NiLa3O in Pm-3m
functional: vdW-DF2
volume of the unit cell: 132.2 Å³
number of atoms in the cell: 5

Zn₂FeZr₆ in P6̄2m, No. 189
functional: PBEsol
volume of the unit cell (Z = 1): 170.6 Å³